DFT results

compound; space group; case; method; remark; result; measured
Y2MgCo2; C2/c; -; r2SCAN; -; formation energy 0.0 eV per atom; -
C5H9NO; P21/c; -; r²SCAN+rVV10; -; volume 8 Å³ per atom; -
C9H10AgClN6O4; P-1; -; r²SCAN+rVV10; -; formation energy 0.0 eV per atom; -
ZrMo2/H-terminated diamond(111) Schottky junction; -; -; r2SCAN; -; interface energy 1.39 J/m²; -
Fe2PdAl2B2; Cmmm; biaxially strained by -0.8% in the (001) plane; PBEsol+DMFT; -; "largest lasting moment of a d shell in the paramagnet 0.677 μB; largest instantaneous moment of a d shell 1.768 μB; mass enhancement of the quasiparticles 2.103"; -
Ta2TiVN4; P4mm; -; vdW-DF3-opt2; doubtful: it includes the strain energy of another functional's geometry; formation energy -1.3 eV per atom; -
NaTl2F3; Immm; -; r²SCAN+rVV10; -; calculated least direct gap with spin-orbit coupling 1.88 eV; -
rhombohedral LiNbO3; R3c; biaxially strained by +1% in the (11-20) plane, cell otherwise fixed; evGW@r²SCAN; -; calculated band gap 6.0 eV; unstrained LiNbO3 (trigonal, R3c): band gap = 4.0 eV
C5H3ClCuN2O2; Pc; -; r²SCAN+rVV10; -; calculated band gap 1.6 eV; -
R-3m PdCoO2(0001) on C2/c Nb2O5(100); -; -; r²SCAN+rVV10 with HSE06 band edges; this method failed a lab check: a barrier's change between two metals on one substrate; "electron barrier 0.18 eV; hole barrier 3.92 eV"; -
NiAgCu2; P2/m; -; PBEsol; -; formation energy 0.1 eV per atom; -
Mo2SnC; R3m; -; GAM; -; volume 14 Å³ per atom; -
ZnInAsTe; R3m; arsenic-on-tellurium antisite (As_{Te}), in the growth regime where the defect forms most readily; r²SCAN+rVV10 with HSE06 band edges; -; "formation energy with Fermi level at valence band top (charge +1) 1.34 eV; formation energy with Fermi level at valence band top (charge 0) 0.57 eV; formation energy with Fermi level at valence band top (charge -1) 0.61 eV"; -
MnVF4; P21/c; -; r²SCAN+U; -; bulk modulus 99 GPa; -
MgTiNi2Sn2; R3m; -; r2SCAN; -; "interband ε2 (0.5 eV) 47; interband ε2 (0.75 eV) 33; interband ε2 (1 eV) 19; interband ε2 (1.25 eV) 11; interband ε2 (1.5 eV) 13; interband ε2 (2 eV) 21"; -
Y8NiGa2; C2/m; -; r2SCAN; -; largest spin moment within a sphere 0.36 μB; -
MgGeBr4; C2/m; -; r²SCAN+rVV10; -; "energy above hull 14 meV/atom; cohesive energy 3.09 eV/atom; density 4.13 g/cm³"; -
RbNaPuS3; P21/m; -; r²SCAN+rVV10; -; formation energy -1.6 eV per atom; -
orthorhombic BiB3O6; -; native oxygen interstitial (O_{i}); r²SCAN with HSE06 band edges; -; "zero phonon line (hole capture at charge -1) 3.32 eV; relaxation energy (hole capture at charge -1) 2.63 eV"; -
Mg2SnGeP4; I-4; Sn vacancy; r²SCAN with HSE06 band edges; further charges may be stable; "unpaired electrons (charge +2) 0.00; unpaired electrons (charge +1) 1; unpaired electrons (charge 0) 0.00; unpaired electrons (charge -2) 0.00"; -
LiTlHgTe2; C2/m; -; r²SCAN+rVV10; -; "field gradient Vzz (Li) 0.068 ×10²¹ V/m²; field gradient's asymmetry (Li) 0.49; quadrupole coupling size (Li) 0.066 MHz; highest NQR line (Li) 0.034 MHz; field gradient Vzz (Tl) 16.9 ×10²¹ V/m²"; -
CdCoSe2; P-4m2; -; r²SCAN+rVV10; not the ground state; bulk modulus 27 GPa; -
Ca3Au8Al3; C2/m; -; r2SCAN; -; volume 20 Å³ per atom; -
amorphous aluminum hafnium yttrium oxide (Hf/(Al+Hf+Y) = 0.26, Y/(Al+Hf+Y) = 0.23); -; -; r²SCAN+rVV10; "a learned potential made the glass; this method failed its lab check; its conductivities tend to be low"; "Allen-Feldman thermal conductivity at 300 K 0.887 W/(m K); thermal diffusivity at 300 K 0.368 mm²/s"; -